DFT results

Task: estimate the r2SCAN+U result for the (211) surface of Rh2O3(II)-type Fe2O3 in Pbcn.
Answer: surface energy 1.3 J/m2
Measurements on Fe2O3 (R-3c) find a mean surface energy of 1.357 J/m².

Task: estimate the DFT (r2SCAN) result for a (101) slab of calcium vanadium oxide (CaV₂O₆) in No. 31 (remark: may be polar).
Answer: surface energy 1.8 J/m2

Q: What does DFT (r2SCAN) give for a (100) slab of gallium titanium tantalum oxide (GaTiTaO₆) in No. 102?
A: The surface energy is 1.1 J/m2.

Task: estimate the DFT (r2SCAN) result for a (100) slab of cobalt nickel silicide (CoNi₃Si₄) in No. 11 (terminated by a half layer of Ni, with Si beneath).
Answer: surface energy 2.7 J/m2

Q: What does DFT (r2SCAN) give for intermetallic Mn₅Fe (151) in No. 65?
A: The surface energy is 2.0 J/m2.

Task: estimate the r2SCAN+rVV10 result for intermetallic V₂Ga₅ (210) in No. 127.
Answer: surface energy 1.7 J/m2

Q: What does DFT (r2SCAN) give for a (213̄0) slab of potassium lead selenide (K₆PbSe₄) in No. 186?
A: The surface energy is 0.2 J/m2.

Q: What does DFT (r2SCAN) give for the (011) surface of MgGaNOF6 in Ima2 (remark: may be polar)?
A: The surface energy is 0.5 J/m2.

Task: estimate the DFT (r2SCAN) result for a (101̄0) slab of niobium aluminum carbide (Nb₃AlC₂) in No. 194 (terminated by 0.5 Al (out of NbAl), with Nb (out of NbC), C (out of NbC), NbAl₀.₅ (out of NbAl) and NbC beneath).
Answer: surface energy 2.1 J/m2

Q: What does r2SCAN+rVV10 give for Cu₂HgSiSe₄ (101) in No. 121?
A: The surface energy is 0.5 J/m2.

Q: What does DFT (r2SCAN) give for a (111) slab of barium ruthenium germanide (BaRu₂Ge₂) in No. 70 (Ba-terminated, with Ge beneath)?
A: The surface energy is 1.1 J/m2.

Task: estimate the DFT (r2SCAN) result for intermetallic ZrAl₂ (111) in No. 227.
Answer: surface energy 1.6 J/m2

Q: What does DFT (r2SCAN) give for the (31-1) surface of Ba15SrZr12Ti4O48 in Cm?
A: The surface energy is 1.3 J/m2.

Task: estimate the DFT (r2SCAN) result for a (010) slab of barium gold tantalum oxide (Ba₂AuTaO₆) in No. 11 (remark: perhaps lowered by a distortion).
Answer: surface energy 0.8 J/m2

Task: estimate the DFT (LDA) result for a (112̄0) slab of potassium iridium fluoride (KIrF₆) in No. 166 (3.8 Å film) (remark: doubtful: it includes the strain energy of another functional's geometry).
Answer: surface energy 0.2 J/m2

Task: estimate the DFT (r2SCAN) result for intermetallic ZrPtPb (100) in No. 216 (remark: may be polar).
Answer: surface energy 1.8 J/m2

Q: What does DFT (r2SCAN) give for a (101̄0) slab of hafnium copper germanide (HfCuGe) in No. 189?
A: The surface energy is 1.6 J/m2.

Q: What does r2SCAN+U give for MnAl₂O₄ spinel (110) (terminated by a half layer of Al, with O beneath)?
A: The surface energy is 2.1 J/m2.

Q: What does DFT (r2SCAN) give for a (100) slab of sodium iron chromium sulfide (NaFeCr₄S₈) in No. 216 (remark: may be polar)?
A: The surface energy is 0.6 J/m2.

Task: estimate the DFT (r2SCAN) result for a (100) slab of uranium oxide (UO₃) in No. 221.
Answer: surface energy 0.5 J/m2

Q: What does DFT (r2SCAN) give for a (112) slab of sodium bismuth fluoride (NaBiF₄) in No. 123?
A: The surface energy is 0.4 J/m2.

Task: estimate the DFT (r2SCAN) result for intermetallic ErTaIr₆ (112) in No. 123.
Answer: surface energy 2.5 J/m2